Calculated properties

compound & space group & theory & electron polaron coupling constant α & stabilisation energy of the electron polaron [meV] & m*$_{pol}$ (electron) [m₀] & mean LO phonon frequency ω$_{LO}$ [meV] \\
\hline
Ba$_{3}$O$_{12}$SrW$_{2}$Zn$_{2}$ & No. 160 & r2SCAN meta-GGA & 3.84 & 253 & 4.3 & 62 \\